DFT results

r2SCAN+U run on monoclinic Cl1 O2 Sb1 V1 in P2_1/m, monoclinic finished: total magnetic moment per atom = 0.00 μB/atom